Simulation summary

| Crystal | Space group | System | Functional | Result |
|---|---|---|---|---|
| L12 AuAg3 | Pm-3m | - | PET-OMAD-S (machine-learned potential) | lowest zone-center optical phonon frequency (negative if imaginary) 104.0 cm^-1; average linear thermal expansion coefficient at 300 K 15.48 ×10⁻⁶ K⁻¹; Gruneisen gamma at 300 K 2.353; isobaric heat capacity at 300 K 100.36 J/(mol K); S_298.15 167.52 J/(mol K) |
| RbScInSe3 | C2/m, No. 12 | - | PBEsol, harmonic | upper bound over lower bound of the lowest phononic bandgap from DFT-PBEsol (taken as 1 without a gap) 1; harmonic ZPVE at the GGA-PBEsol level 23.6 meV/atom; phonon entropy at 298 K calculated with the PBEsol functional 249.0 J/(mol K); harmonic C_v(298 K) from PBEsol 144.0 J/(mol K) |
| ZrPd2P2 | P-3m1 | - | a learned potential, harmonic, at constant volume, on a structure that the potential relaxed and DFT didn't | lattice specific heat C_v at 298 K (harmonic phonons, ML potential) 113.5 J/(mol K) |
| CaPt5 | P6/mmm, No. 191 | - | GGA-PBEsol | S_298.15 248.10 J/(mol K) |
| HfIrGe | Pnma, No. 62 | element: Ge | r2SCAN, harmonic, at constant volume | constant-volume heat capacity at 298 K (r2SCAN, harmonic approximation) 71.1 J/(mol K) |
| SrHgO2 | R-3m, No. 166 | - | r2SCAN, quasi-harmonic to first order, at constant pressure, with the electrons' part, if any | C_P (r²SCAN, T = 300 K) 86.0 J/(mol K) |
| CdZn2O3 | I-4m2 | - | GGA-PBEsol | lowest zone-center optical phonon frequency (negative if imaginary) 72.45 cm^-1; average linear thermal expansion coefficient at 300 K 2.909 ×10⁻⁶ K⁻¹; Gruneisen gamma at 300 K 0.438; isobaric heat capacity at 300 K 123.54 J/(mol K); S_298.15 149.82 J/(mol K) |
| Li2PdZnGa2 | P-3m1, No. 164 | - | PBEsol, quasi-harmonic to first order, at constant pressure, with the electrons' part, if any | constant-pressure heat capacity at 300 K calculated with PBEsol 141.6 J/(mol K) |